Computed values

crystal, symmetry, case, method, phonon frequency at which cumulative κ_lat reaches 50% of the total [cm⁻¹], phonon frequency at which cumulative κ_lat reaches 90% of the total [cm⁻¹]
rhombohedral ZnInAsTe, "R3m, rhombohedral", at 600 K, r²SCAN+rVV10, 33, 81
alpha-PbAlO(BO₃), -, at 300 K, DFT (r2SCAN), 51, 298
BaVS3, Cc, at 600 K, DFT (r2SCAN), 40, 270